formula & space group & theory & result \\
\hline
Y$_{3}$NiSi$_{3}$ & #44 & r2SCAN meta-GGA & cell volume (Z = 2) 284.9 Å³ \\
Li$_{2}$LuAsS & #156 & r2SCAN meta-GGA & volume of the conventional unit cell 93.75 Å³; number of formula units Z 1 \\
Zr2C & C2/m & HSE06 hybrid DFT & cell volume 103.1 Å³; number of formula units Z 2 \\
SrNdAlGeO6 & I-4 & r2SCAN meta-GGA & cell volume 216.2 Å³; number of atoms in the cell 20 \\